DFT results

crystal & space group & system & functional & remark & result \\
\hline
Ca$_{4}$Sn$_{5}$Ge$_{2}$ & P2/m, No. 10 & - & r²SCAN & - & plasma energy 3.76 eV; Fermi-surface rms average of v$_{F}$ 6.38 ×10⁵ m/s; bulk resistivity × electron mean free path 23.3 ×10⁻¹⁶ Ω m²; minimum plasma frequency 3.64 eV; highest plasma frequency ω$_{p}$ in any direction 3.99 eV; figure of merit ρλ along the optimal transport axis 21.5 ×10⁻¹⁶ Ω m² \\
CoPt$_{5}$ & Cmmm, No. 65 & neutral V$_\text{Co}$, Co-rich & r²SCAN & - & formation energy without structural relaxation 1.20 eV; change in net magnetic moment -3.9 μB \\
ZnGa2O4 & Imma & Ga vacancy, site 4e at 0 0.25 0.63, in the growth that favours it most & r²SCAN with HSE06 band edges & - & formation energy E$_{f}$ of the defect with charge +3 for a Fermi level at the top of the valence band 2.96 eV; formation energy E$_{f}$ of the defect with charge +1 for a Fermi level at the top of the valence band 4.14 eV; formation energy E$_{f}$ of the defect with charge -2 for a Fermi level at the top of the valence band 8.06 eV; formation energy E$_{f}$ of the defect with charge -3 for a Fermi level at the top of the valence band 10.02 eV \\
RhPd$_{2}$PtSn$_{2}$ & Pmc2$_{1}$, No. 26 & - & r²SCAN & - & stiffness coefficient c$_{11}$ 228 GPa; stiffness coefficient c$_{12}$ 153 GPa; stiffness coefficient c$_{13}$ 140 GPa; stiffness coefficient c$_{22}$ 258 GPa; stiffness coefficient c$_{23}$ 109 GPa; stiffness coefficient c$_{33}$ 188 GPa \\
Sr$_{2}$Fe$_{2}$Si$_{2}$C & C2/m, No. 12 & - & r²SCAN & - & average volume of strontium atoms by Bader partitioning 18.7 Å3; average volume of iron atoms by Bader partitioning 15.0 Å3; average volume of silicon atoms by Bader partitioning 24.6 Å3; average volume of carbon atoms by Bader partitioning 15.1 Å3 \\
BaSrCa2S8 & P2 & - & DD-r²SCANH & - & computed band gap 3.4 eV \\
Hf2TiNbO & P4/mmm & - & r²SCAN & - & unscreened free-carrier plasma energy ħω_p 4.41 eV; lowest-energy plasmon 9.36 eV; localised surface plasmon Q factor (−ε$_{1}$/ε$_{2}$) for 633 nm light 0.24; opaque-surface solar absorptance α$_{sol}$ 40 %; visible light transmittance of a 10 nm film 24 %; width of the hyperbolic frequency range 0.00 eV \\
strontium pyrotantalate & Cmc2$_{1}$, No. 36 & +1.5% uniaxial deformation along [010] & LDA & doubtful & direction-averaged hole mass m$_{h}$ (harmonic mean) 2.721 mₑ \\
RhAl$_{2}$In & I-4m2, No. 119 & - & PBEsol & - & average DOS within approximately ±0.2 eV of the Fermi level 0.579 states/eV per atom; avg. Fermi velocity v$_{F}$ 4.058 10⁵ m/s; unscreened plasma energy averaged over polarisation directions 4.854 eV; ħω_p,ab 5.144 eV; unscreened plasma frequency along c 4.216 eV; orientationally averaged ρλ figure of merit 11.76 10⁻¹⁶ Ω m² \\
MgInSn$_{4}$ & P2$_{1}$/c, No. 14 & - & r²SCAN & - & width of the hyperbolic frequency range 0.00 eV; average interband contribution to Im(ε) in the 800–2500 nm range 85 \\
Ca$_{3}$Ni$_{4}$Si$_{2}$ & C2/m, No. 12 & - & r²SCAN & - & electric field gradient V$_{zz}$ at Si 4.89 ×10²¹ V/m²; electric field gradient asymmetry η at the silicon nucleus 0.24 \\
thallous selenate & P2$_{1}$2$_{1}$2$_{1}$, No. 19 & - & r²SCAN & - & valence-band separation E$_{v1}$ − E$_{v2}$ 0.00 eV \\
monoclinic Li$_3$MgNO$_4$U & #8 & - & r²SCAN & - & ρ$_{calc}$ 5.83 g cm⁻³; formation energy ΔE$_{cp}$ relative to the most competing phases 38 meV atom⁻¹; energy of cohesion 5.27 eV atom⁻¹ \\
aluminium monotelluride & C2/m, No. 12 & - & r²SCAN+SOC & - & spin-splitting energy ΔE (VB) 0.00 meV; valence-band spin-splitting coefficient α 0.00 eV Å; energy separation of the spin-split conduction bands 0.00 meV; linear spin-splitting coefficient of the conduction band 0.00 eV Å \\
KCdZnF6 & P312 & - & r²SCAN & - & net magnetization 0.1 μB/atom \\
BaZnSn2 & Cmcm & - & r²SCAN & - & ρ$_{calc}$ 6.27 g cm⁻³ \\